Calculated properties

- Cu<sub>4</sub>Au<sub>3</sub>Ga<sub>2</sub> in #12: DFT (r2SCAN) CIELAB lightness L* 85, CIELAB a* 2, yellowness (b*) 8, C*<sub>ab</sub> 8
- Sc<sub>5</sub>IrAg<sub>4</sub> in #123: DFT (r2SCAN) ΔH<sub>f</sub> -0.43 eV atom⁻¹
- niobium(IV) oxide in #60: r2SCAN+rVV10 ΔH<sub>f</sub> -2.76 eV atom⁻¹ [experiment: NbO2 (I41/a): formation enthalpy -795 kJ/mol (298 K)]
- PbZn3SSe3 in Pmm2: PET-OMat-S (machine-learned potential) (remark: without LO-TO splitting) highest Γ-point phonon frequency 269 cm^-1
- Ca<sub>2</sub>Zn<sub>6</sub>Al in #164: DFT (r2SCAN) imaginary part of the dielectric constant due to interband transitions at 0.5 eV 86, imaginary part of the dielectric constant due to interband transitions at 0.75 eV 75, imaginary part of the dielectric constant due to interband transitions at 1 eV 62, imaginary part of the dielectric constant due to interband transitions at 1.25 eV 50, imaginary part of the dielectric constant due to interband transitions at 1.5 eV 29, imaginary part of the dielectric constant due to interband transitions at 2 eV 13
- YGeTe<sub>4</sub> in #36: r2SCAN+rVV10 ħω_p 2.20 eV, Fermi velocity v<sub>F</sub> (rms) 4.37 ×10⁵ m/s, λ × ρ<sub>0</sub> 46.9 ×10⁻¹⁶ Ω m², lowest Drude plasma frequency 0.68 eV, maximum Drude plasma frequency 3.38 eV, ρ<sub>0λ</sub> along the best axis 21.0 ×10⁻¹⁶ Ω m²
- LiAg in #141: DFT (r2SCAN) number of electrons in occupied 4d states per Ag atom 9.9, band center ε_4d − E<sub>F</sub> of occupied Ag states -4.91 eV
- CaCoH<sub>4</sub> in #63: DFT (r2SCAN) shortest Co–H distance 1.56 angstrom, shortest Ca–H distance 2.29 angstrom
- Hf<sub>5</sub>Fe<sub>4</sub>Zn in #123: DFT (r2SCAN) number of electrons in occupied 5d states per Hf atom 3.2, band center ε_5d − E<sub>F</sub> of occupied Hf states -2.25 eV, number of electrons in occupied 3d states per Fe atom 6.9, band center ε_3d − E<sub>F</sub> of occupied Fe states -1.60 eV, number of electrons in occupied 3d states per Zn atom 9.9, band center ε_3d − E<sub>F</sub> of occupied Zn states -7.39 eV
- Mg4HgS5 in Cmc21: r2SCANh (remark: without LO-TO splitting) highest Γ-point phonon frequency 381 cm^-1
- SrRhO<sub>6</sub>I in #149: r2SCAN+rVV10 m<sub>h</sub>* (harmonic average over directions) 3.424 m_e
- Mg<sub>3</sub>Ni<sub>4</sub>In in #123: DFT (r2SCAN) unscreened Drude plasma energy 5.72 eV, lowest unscreened intraband plasma energy over electric-field directions 5.51 eV, lowest plasmon energy 14.03 eV, plasmonic figure of merit −ε′/ε″ at 633 nm 0.55, fraction of incident sunlight absorbed by an opaque specimen 37 %, visible transmittance T<sub>vis</sub> at a film thickness of 10 nm 40 %
- C10H18Cl2CoN6 in P-1: r2SCAN+rVV10 magnetic moment 0.00 μB per atom
- CrFe2NiB4 in Pmma, double counting: fixed, bands: r2scan, kelvin: 600: r2SCAN+DMFT at 600 K with a fixed double counting, paramagnetic DMFT gap in the paramagnetic phase 0.0 eV, largest screened local moment along one axis from paramagnetic DMFT 1.06 Bohr magnetons, largest instantaneous local magnetic moment along one axis from DMFT 1.94 Bohr magnetons
- Rb<sub>2</sub>Ce<sub>2</sub>S<sub>5</sub> in #64: r2SCAN+rVV10 C11 76.3 GPa, C12 17.8 GPa, C13 18.0 GPa, C22 85.1 GPa, C23 50.8 GPa, C33 84.9 GPa
- Rb<sub>2</sub>IrBr<sub>4</sub>F<sub>2</sub> in #139: r2SCAN+rVV10 electron band mass 7.90 m_e